DFT results

Task: estimate the r2SCAN result for AgBr (space group F-43m).
Answer: volume of the unit cell 243.2 Å³, number of atoms in the cell 8 and volume per atom 30.40 Å³

Task: estimate the r2SCAN result for B3Ta4 (space group Cmcm).
Answer: unit cell volume 343.8 Å³ and number of atoms in the cell 28

Q: What does PBEsol give for Bi2Mg2NaRb (space group P4mm)?
A: The volume of the unit cell is 197.4 Å³, the number of formula units Z is 1 and the volume per atom is 32.91 Å³.

Task: estimate the r2SCAN+rVV10 result for H3INNa (space group P21/m).
Answer: unit-cell volume (12 atoms) 202.4 Å³